{"compound": "CsSrSmCl6", "space_group": "P-31c", "method": "r2SCAN+rVV10", "energy spacing of the two uppermost valence bands [eV]": 0.00}